Calculated properties

MACE-MPA-0 (machine-learned potential) run on ZrCo5 (F-43m) finished: volume of the unit cell = 306.7 Å³, number of formula units Z = 4
PET-OMat-S (machine-learned potential) run on ordered TaSi1.5Ge0.5 (Amm2) finished: unit cell volume = 182.0 Å³, number of atoms in the cell = 12, volume per atom = 15.17 Å³
SevenNet-0 (machine-learned potential) run on Ba3BPO7 (P63mc) finished: cell volume (Z = 2) = 404.2 Å³, volume per atom = 16.84 Å³
r2SCAN run on NiMn2Se4 (Fd-3m) finished: conventional cell volume (Z = 8) = 1122 Å³
r2SCAN run on Ti3Mo3Os2 (R32) finished: unit cell volume (hexagonal axes, 24 atoms) = 367.7 Å³
PBEsol run on B2 TiOs (Pm-3m) finished: conventional cell volume (2 atoms) = 28.68 Å³
PET-OMat-S (machine-learned potential) run on Ni3Cu3Ga2 (Pmmm) finished: unit cell volume = 95.11 Å³, number of atoms in the cell = 8, volume per atom = 11.89 Å³
r²SCAN+rVV10 run on wurtz-stannite Li2CdSnS4 finished: unit cell volume = 359.0 Å³, number of formula units Z = 2, volume per atom = 22.44 Å³